First-principles data

Pb4(BO3)2(SO4) in P21/c
functional: SCAN
E_form: -1.8 eV/atom